Al2SbAs in P4/mmm / WC / unit cell volume 83.46 Å³ / number of formula units Z 1 / volume per atom 20.87 Å³
Ge7Si in Pmn21 / DFT (PBEsol) / cell volume V 358.1 Å³ / number of formula units Z 2
tetragonal Ge3 La2 Ni4 Zn1 in P4̄m2 / DFT (r2SCAN) / unit cell volume (Z = 1) 170.1 Å³
orthorhombic La2 Pd2 Pt1 in Immm / r2SCAN+rVV10 / cell volume (Z = 2) 225.8 Å³
orthorhombic Al1 Ge1 Mn1 O5 in Pnnm / r2SCAN+U / unit cell volume 389.4 Å³ / number of formula units Z 4 / volume per atom 12.17 Å³
cubic F6 Ga2 Mo1 Na1 in Fm3̄m / DFT (r2SCAN) / cell volume 603.8 Å³ / number of atoms in the cell 40
Ca3InO in Pm-3m / DFT (r2SCAN) / unit cell volume (Z = 1) 114.8 Å³
monoclinic Mo1 S2 Se2 Ta1 in Cm / PBE+D3(BJ) / volume of the conventional unit cell (Z = 2) 228.6 Å³
orthorhombic Pd1 Pt5 in Cmmm / DFT (r2SCAN) / conventional cell volume (Z = 2) 182.6 Å³
trigonal B1 C1 Nb1 V1 in P3m1 / AM05 / conventional cell volume (4 atoms) 40.94 Å³
BeHgCd2S4 in R3m / hybrid DFT (HSE06) / cell volume (hexagonal axes) 544.2 Å³ / number of formula units Z 3
FeVO4 in Cc / r2SCAN+U / unit-cell volume 527.0 Å³ / number of formula units Z 4
BaSnTe3 in C2/m / r2SCAN+rVV10 / unit-cell volume 774.2 Å³ / number of formula units Z 4
tetragonal Au5 Cu4 in I4/mmm / DFT (r2SCAN) / cell volume V (Z = 2) 269.3 Å³
tetragonal Au1 Ni2 Pd9 in P4/mmm / EAM (force field) / cell volume V 173.3 Å³ / number of atoms in the cell 12
tetragonal Au1 Ga1 Zn2 in P4/mmm / DFT (PBEsol) / conventional cell volume (Z = 1) 62.49 Å³ / volume per atom 15.62 Å³